Simulation summary

Hf₃CrN₄ (C2/m) was studied in PBE (remark: another spin order may be lower), where its magnetic moment equals 0.83 μB/formula unit.
Within r2SCAN, La₂CoIrO₆ (P2₁/c) is found to have a net moment of 4.0 μB/formula unit.
AgInGeS₄ (I4̄) was studied in r2SCANh, where its magnetic moment equals 0.00 μB per formula unit.
Ca₃ZnAl₂Si₃ (P6̄2m) was studied in r2SCAN, where its total spin moment equals 0.00 μB per formula unit.
Within PBEsol, Ba₃Mn₂O₃S₄ (P6₃) (remark: another spin order may be lower) is found to have a total magnetic moment of 5.40 μB per formula unit.
Within r2SCAN, Li₃RhF₆ (R3) is found to have a total magnetic moment of 0.00 μB/formula unit.
Co₇Sn (Fm3̄m) was studied in WC (remark: another spin order may be lower), where its magnetic moment equals 10.13 μB/formula unit.
Within r2SCAN, orthorhombic molybdenum nickel boride is found to have a net moment of 0.00 μB/formula unit.
Sr₅Hf₂N₆ (C2/m) was studied in r2SCAN, where its total magnetic moment per formula unit equals 0.00 μB.
Within r2SCAN+rVV10, LiCaBi₂I (P4/nmm) is found to have a total spin moment of 0.00 μB per formula unit.
NiCoSe₂ (R3̄m) was studied in PBEsol+SOC (remark: another spin order may be lower), where its total spin moment equals 0.58 μB per formula unit.
Within r2SCAN, SrGa₄O₇ (C2/c) is found to have a net magnetic moment per f.u. of 0.00 μB.
Within r2SCAN+rVV10, TlAl₃(BO₃)₄ (C2/c) is found to have a net magnetic moment of 0.00 μB per formula unit.
Within r2SCAN, Ru₂CdTe (Fm3̄m) is found to have a total magnetic moment of 0.00 μB per formula unit.
Within r2SCAN, Fe₂RhPt₆ (C2/m) is found to have a magnetic moment of 9.82 μB per formula unit.
Mg₂ScWO₆ (P1) was studied in r2SCAN+U, where its magnetic moment equals 0.00 μB per formula unit.